Simulation summary

At the r²SCAN, against HSE06's band edges level, germanium-site manganese (Mn_Ge) in Mg2GeSiN4 in Pmn21 shows a donor transition level below the conduction band minimum of 2.41 eV, an energy of the defect's acceptor level (E_VBM = 0) of 2.40 eV and a deepest defect energy level (above the VBM or below the CBM, whichever is closer) of 1.57 eV.